{"formula": "Cu2In2SiS6", "sg": "Cc", "xc": "r2SCAN meta-GGA", "maximum longitudinal piezoelectric coefficient e33* [C/m2]": 0.45, "maximum longitudinal piezoelectric coefficient d33* [pC/N]": 6.4, "largest piezoelectric shear constant d [pC/N]": 11.0, "magnitude of the hydrostatic piezoelectric strain constant [pC/N]": 3.7, "maximum g33 over all directions [mV m/N]": 59.3, "largest squared electromechanical coupling coefficient for thickness vibration [%]": 2.1}